First-principles data

Q: What does r²SCAN+D3(BJ)+SOC give for cubic Ag₃Ge (space group No. 221)?
A: The volume of the unit cell is 67.65 Å³ and the number of atoms in the cell is 4.

Q: What does PET-OMat-S (machine-learned potential) give for trigonal MoNb₂N₃ (space group No. 164)?
A: The volume of the unit cell is 64.39 Å³ and the number of atoms in the cell is 6.

Q: What does r2SCAN give for tetragonal BaEu₄La (space group No. 123)?
A: The volume of the unit cell is 274.2 Å³ and the number of formula units Z is 1.

Task: estimate the LDA result for fluorite-type CoSi₂ (space group No. 225).
Answer: volume of the unit cell 147.7 Å³ and number of formula units Z 4